First-principles data

LaRh2Li4 in I4/mmm by HSE06 => lowest zone-center optical phonon frequency (negative if imaginary) -50.77 cm-1